trigonal Cs3Bi2I6Cl3 (P-3m1, #164), on the r2SCAN+rVV10 structure / DD-RSH-CAM with spin-orbit coupling / calculated band gap E_g 2.68 eV [observed: optical gap = 2.07 eV]
SrCoZnP (P4/nmm) / r2SCAN+rVV10 / reflectance (λ = 450 nm) 49 % / reflectance (λ = 550 nm) 52 % / reflectance (λ = 633 nm) 59 % / reflectance (λ = 650 nm) 59 %
orthorhombic RbPbBr3 (Cmcm, #63) / r2SCAN+rVV10 / magnetic moment 0.00 Bohr magnetons per atom
cubic CaCu3Cr2Sb2O12 (Pn-3, #201) / r2SCAN+U / principal component of the electric field gradient at the calcium site 0.00 ×10²¹ V/m² / principal component of the electric field gradient at the copper site -9.30 ×10²¹ V/m² / quadrupole asymmetry parameter for copper 0.22 / magnitude of the Cu quadrupole coupling constant 49.5 MHz / maximum copper nuclear quadrupole resonance (NQR) frequency 24.9 MHz / principal component of the electric field gradient at the chromium site -0.79 ×10²¹ V/m²